{"formula": "Li2PtBr5", "sg": "Cmcm", "xc": "r²SCAN+rVV10", "vertical distance between the top and bottom atoms of a layer [Å]": 5.05, "d_interlayer (bulk) [Å]": 6.42, "closest interlayer contact distance [Å]": 3.13}
{"formula": "PuNi3-type PrNi3", "xc": "DFT-r2SCAN", "mean atoms-in-molecules (AIM) charge on Pr [e]": 1.32, "mean atoms-in-molecules (AIM) charge on Ni [e]": -0.44}
{"formula": "ScInGaCrO6", "sg": "R3", "xc": "PBEsol+SOC", "max. atomic spin moment m_s [μB]": 2.775, "largest magnitude of the atomic orbital moment μ_L [μB]": 0.036}
{"formula": "CsAgS", "sg": "P4/nmm", "xc": "DFT-r2SCAN", "volume [Å³ per atom]": 28.1}